LDA run on AgAuIn2Sn (Amm2) (remark: doubtful: it includes the strain energy of another functional's geometry) finished: E_mix (ref. AuIn2Sn2 and AuIn2Ag2, both Fmm2) = 33.98 meV/atom